{"compound": "A15 V3Co", "method": "DFT-PBEsol", "remark": "without LO-TO splitting", "highest Γ-point phonon frequency [cm⁻¹]": 388}
{"compound": "Li3AlGa2S6", "space_group": "C2, No. 5", "system": "two-dimensional (2D) nanosheet, thickness of 3 layers", "method": "DFT (LDA)", "remark": "doubtful: it includes the strain energy of another functional's geometry", "cleavage energy [J m-2]": 0.29}